compound & symmetry & system & experiment & theory & remark & result \\
\hline
TaIrZn$_{2}$ & #216 & - & - & DFT-HSE06 & - & calculated largest gap near E$_{F}$ 0.476 eV; calculated energy gap between occupied and unoccupied states 0.476 eV \\
CsNaSb & #139 & Bi$_\text{Sb}$ defect, on 1 of 10 sublattice sites & - & DFT-HSE06 & doubtful & calculated largest gap near E$_{F}$ 0.403 eV; calculated energy gap between occupied and unoccupied states 0.403 eV \\
enargite-type copper thiophosphate & - & B$_\text{P}$ defect, on 1 of 4 sublattice sites & - & DFT (LDA) & - & calculated largest gap near E$_{F}$ 1.095 eV; calculated energy gap between occupied and unoccupied states 0.000 eV \\
Y$_{6}$MoO$_{12}$ & #148 & Ti$_\text{Y}$ defect, on 1 of 12 sublattice sites & - & DFT-HSE06 & - & calculated largest gap near E$_{F}$ 2.002 eV; calculated energy gap between occupied and unoccupied states 1.826 eV; total magnetic moment per cell 1 μ_B \\
TiSn$_{2}$S$_{2}$Se$_{4}$ & #164 & Cl$_\text{Se}$ defect (next to 3 Ti), on 1 of 16 sublattice sites & - & B3LYP & - & calculated largest gap near E$_{F}$ 0.606 eV; calculated energy gap between occupied and unoccupied states 0.000 eV \\
ordered GaP$_{0.75}$As$_{0.25}$ & #121 & Si$_\text{As}$ defect, on 1 of 4 sublattice sites & GaP0.75As0.25 (alloy, F-43m): band gap = 2.12 eV (300 K, indirect, single-crystal epitaxial film, optical measurement) & DFT-r2SCAN & - & calculated largest gap near E$_{F}$ 1.517 eV; calculated energy gap between occupied and unoccupied states 0.000 eV \\
ordered Sn$_{0.3}$Ge$_{0.1}$Si$_{0.6}$ & #8 & - & - & GW (G0W0@r²SCAN) & - & calculated largest gap near E$_{F}$ 0.606 eV; calculated energy gap between occupied and unoccupied states 0.606 eV \\
calcite-type iron borate & - & Zn$_\text{Fe}$ defect, on 1 of 8 sublattice sites & - & DFT-HSE06 & - & calculated largest gap near E$_{F}$ 2.943 eV; calculated energy gap between occupied and unoccupied states 0.000 eV; total magnetic moment per cell 4 μ_B; largest atomic spin magnetic moment 4.249 μ_B \\
Ag$_{2}$Cr$_{2}$SiS$_{6}$ & #12 & - & - & DFT-HSE06 & not the ground state & calculated largest gap near E$_{F}$ 1.787 eV; calculated energy gap between occupied and unoccupied states 1.787 eV; largest atomic spin magnetic moment 3.026 μ_B \\
TaPO$_{5}$ & #129 & V$_\text{P}^{0}$ defect, cell size N$_{atoms}$ = 28 & - & DFT-HSE06 & - & calculated largest gap near E$_{F}$ 1.516 eV; calculated energy gap between occupied and unoccupied states 1.465 eV; total magnetic moment per cell 5 μ_B \\
InGa4AlP6 & C2 & Cd substituting for In, 1 in 4 & - & DFT-HSE06 & - & calculated largest gap near E$_{F}$ 2.199 eV; calculated energy gap between occupied and unoccupied states 0.000 eV \\
TaVO$_{5}$ & #62 & - & - & DFT-HSE06 & - & calculated largest gap near E$_{F}$ 3.337 eV; calculated energy gap between occupied and unoccupied states 3.337 eV \\
ordered Cd$_{0.75}$Hg$_{0.25}$S$_{0.5}$Te$_{0.5}$ & #38 & Ag$_\text{Cd}$ defect (site 1 of 2), on 1 of 12 sublattice sites & - & DFT-HSE06 & doubtful: the k-mesh, or the interpolation on it, may be too coarse & calculated largest gap near E$_{F}$ 0.742 eV \\
BaFeS$_{2}$O$_{8}$ & #147 & - & - & DFT-r2SCAN & - & calculated largest gap near E$_{F}$ 2.029 eV; calculated energy gap between occupied and unoccupied states 0.859 eV \\
HfGeO4 & I41/amd & neutral O vacancy, 36-atom cell & - & GW (G0W0@r²SCAN) & - & calculated largest gap near E$_{F}$ 4.929 eV; calculated energy gap between occupied and unoccupied states 4.929 eV \\
Cd$_{2}$Zn$_{4}$SeTe$_{5}$ & #156 & V$_\text{Te}^{0}$ defect (site 2 of 5), cell size N$_{atoms}$ = 36 & - & mBEEF & - & calculated largest gap near E$_{F}$ 0.840 eV; calculated energy gap between occupied and unoccupied states 0.840 eV \\